Simulation summary

compound & symmetry & system & method & remark & cleavage energy [J m⁻²] \\
\hline
Hf3Se8Sn & P-3m1, trigonal & 2D sheet, 2-layer & LDA & - & 0.30 \\
W3S4Se2 & Cm & sheet, 2 layers & PET-OMAD-S+D3(BJ) (machine-learned potential) & - & 0.94 \\
InGaSSe & R3m & sheet, 1 layer & PBE+D3(BJ) & - & 0.31 \\
Zr2HfSnTe8 & P2/m & sheet, 1 layer & PBE+D3(BJ) & - & 0.48 \\
TiCrCl6 & R3 & sheet, 2 layers & rev-vdW-DF2 & - & 0.21 \\
BiSbTe3 & P2/m, monoclinic & 2D sheet, 1-layer & PET-MAD-S 1.6+D3(BJ) (machine-learned potential) & - & 0.34 \\
GaS & P63mc & sheet, 2 layers & PET-OMat-S+D3(BJ) (machine-learned potential) & - & 0.30 \\
HfSSe & P-3m1, trigonal & 2D sheet, 3-layer & PBE+D3(BJ) & - & 0.43 \\
HfS2Se2Sn & Pm, monoclinic & 2D sheet, 2-layer & optB88-vdW & - & 0.33 \\
1T-titanium diselenide & - & 2D sheet, 1-layer & PBE+D3(BJ) & - & 0.57 \\
MgSnO2I2 & Pmm2 & sheet, 1 layer & PBE+D3(BJ) & - & 0.39 \\
GaInSe2 & P-3m1, trigonal & 2D sheet, 3-layer & PBE+D3(BJ) & - & 0.30 \\
MoSeTe & Pmn21, orthorhombic & 2D sheet, 1-layer & rVV10 & - & 0.39 \\
Ge2SSe & Pmc21 & sheet, 1 layer & LDA & - & 0.47 \\
S5Se3Sn4 & Cm, monoclinic & 2D sheet, 2-layer & PBE+D3(BJ) & - & 0.35 \\
orthorhombic palladium disulfide & - & 2D sheet, 4-layer & rev-vdW-DF2 & - & 0.44 \\
Sb2Se2SnTe2 & R3m, rhombohedral & 2D sheet, 1-layer & r²SCAN+rVV10 & - & 0.31 \\
GaSTeTl & R3m, rhombohedral & 2D sheet, 1-layer & r²SCAN+SOC & doubtful: it includes the strain energy of another functional's geometry & 0.03 \\
GeSb2Se4 & R3m & sheet, 2 layers & rev-vdW-DF2 & - & 0.41 \\
SbVN2Cl2 & R3m & sheet, 2 layers & PBE+D3(BJ) & - & 0.30 \\
CdCl2-type cobalt chloride & R-3m, rhombohedral & 2D sheet, 2-layer & rev-vdW-DF2 & - & 0.24 \\
SnSSe & P63mc & sheet, 2 layers & PET-OMat-S+D3(BJ) (machine-learned potential) & - & 0.36 \\
Bi2InSbTe6 & Pm, monoclinic & 2D sheet, 2-layer & PBE+D3(BJ) & - & 0.46 \\
NbS4Sb & P2/m, monoclinic & 2D sheet, 2-layer & PBE+D3(BJ) & - & 0.42 \\